DFT results

AlFeSr2O6 (space group P4/mmm, #123) / r2SCAN+U / total magnetic moment 4.13 μB/formula unit
ReTeS (space group F-43m, #216) / r2SCAN+rVV10 / net moment 0.00 μB/formula unit
ZrBi2O5 (space group Pnma, #62) / r2SCANh / total magnetic moment 0.00 μB per formula unit
NiTiP2O8 (space group R3, #146) / r2SCAN+U / magnetic moment 0.00 μB/formula unit
Li3Ti3V2Co5Ge5 (space group Imm2) / r2SCAN+rVV10 / net magnetic moment per f.u. 0.00 μ_B
In7GaO12 (space group C2/c) / HSE06 / M_tot 0.00 μB per formula unit
Mg2Li2GeTe (space group R-3m, #166) / r2SCAN+rVV10 / magnetic moment 0.00 μB/formula unit
Al3GaO6 (space group Cm, #8) / r2SCAN / total spin moment per formula unit 0.00 μB